1. calcium titanium trioxide (space group Imma, #74): DFT-r2SCAN conventional cell volume 225.2 Å³, number of atoms in the cell 20, volume per atom 11.26 Å³
2. titanium(IV) carbide (space group P6$_3$mc, #186): RPBE conventional cell volume (Z = 4) 97.88 Å³
3. SnK$_2$MgS$_4$ (space group P$\bar{4}$2m, #111): DFT (LDA) conventional cell volume (8 atoms) 229.0 Å³
4. RuCrNb$_2$N$_2$ (space group P4mm, #99): MACE-MPA-0 (machine-learned potential) conventional cell volume 70.09 Å³, number of formula units Z 1
5. TaZrC2 (space group P4/mmm): PET-MAD-S 1.6 (machine-learned potential) conventional cell volume (Z = 1) 48.08 Å³
6. Zn$_3$CdS$_4$ (space group P3m1, #156): DFT-PBEsol conventional cell volume 164.5 Å³, number of atoms in the cell 8
7. CrLaCl$_3$F$_3$ (space group Fmm2, #42): DFT-PBEsol conventional cell volume 778.7 Å³, number of atoms in the cell 32
8. Co$_3$Cr (space group P6$_3$/mmc, #194): MEAM (force field) conventional cell volume (8 atoms) 88.82 Å³
9. Al$_3$GaBa$_2$S$_8$ (space group Pm, #6): DFT-r2SCAN conventional cell volume (14 atoms) 361.8 Å³, volume per atom 25.84 Å³
10. α-stannous telluride: r2SCAN+rVV10 conventional cell volume (hexagonal axes) 191.6 Å³, number of formula units Z 3, volume per atom 31.93 Å³
11. TiY$_3$B$_8$ (space group P6/mmm, #191): DFT-r2SCAN conventional cell volume (12 atoms) 135.2 Å³, volume per atom 11.27 Å³
12. HfGeTe$_4$ (space group Cmc2$_1$, #36): rev-vdW-DF2 conventional cell volume (24 atoms) 706.1 Å³